DFT results

When IrSbP (Pbca, No. 61) is calculated with hybrid DFT (HSE06), the computed band gap is 1.34 eV.

We ran r2SCAN+rVV10 on a-(HfO2)0.52(BaO)0.48 (remark: a learned potential made the glass; this method failed its lab check; its conductivities tend to be low) and found that its Allen-Feldman thermal conductivity (600 K) is 0.600 W/(m K).

When Na2Ba4Tc2O11 (Amm2) is calculated with DFT (r2SCAN), the field gradient Vzz (Ba) is 7.39 ×10²¹ V/m², the field gradient's asymmetry (Ba) is 0.76, the quadrupole coupling size (Ba) is 42.1 MHz and the highest NQR line (Ba) is 23.0 MHz.

When chlorine substituting for oxygen in SrNb2O6 (strontium metaniobate) (P21/c, No. 14) (site 4e at 0.25 0.14 0.37) is calculated with r2SCAN with HSE06 band edges (remark: further charges may be stable), the emission width at 300 K (hole capture at charge 0) is 0.51 eV.

We ran r2SCAN+U on CoMnO2(BO3) (P21/c) and found that its density is 5.05 g/cm³ and its energy above competing phases is 57 meV/atom.

We ran r2SCAN+U on Y2NiCoO6 (P21/c, No. 14) and found that its nearest neighbours (Co–O) is 1.88 Å, its nearest neighbours (Ni–O) is 2.00 Å and its nearest neighbours (Y–O) is 2.24 Å.

When Pb4CrSb3O13 (R3m, No. 160) is calculated with r2SCAN+U, the energy above hull is 0.0 meV/atom, the density is 8.38 g/cm³ and the formation energy with spin-orbit coupling is -1.636 eV/atom.

We ran DFT (r2SCAN) on Na3VO3S (R3c, No. 161) and found that its energy above hull is 0.0 meV/atom, its cohesive energy is 4.52 eV/atom and its density is 2.61 g/cm³.

We ran r2SCAN+rVV10 on KCdSeF (P63mc) and found that its electron mass (in the ab plane) is 0.18 m_e and its electron mass (along c) is 0.62 m_e.

We ran DFT (r2SCAN) on CaAgAuZn2 (Imm2) and found that its plasma frequency is 6.03 eV, its rms Fermi velocity is 8.94 ×10⁵ m/s, its resistivity times mean free path is 12.8 ×10⁻¹⁶ Ω m², its lowest plasma frequency is 5.99 eV, its highest plasma frequency is 6.06 eV and its resistivity times mean free path along best axis is 12.3 ×10⁻¹⁶ Ω m².

When CdAlSbSe (R3m, No. 160) (at 600 K) is calculated with r2SCAN+rVV10, the median free path (heat carriers) is 29 nm, the median speed (heat carriers) is 2.0 km/s and the median lifetime (heat carriers) is 14 ps.

We ran r2SCAN with HSE06 band edges on a phosphorus monovacancy in RuAsP (Pmn21, No. 31) and found that its unpaired electrons (charge -1) is 0.00 and its unpaired electrons (charge -2) is 1.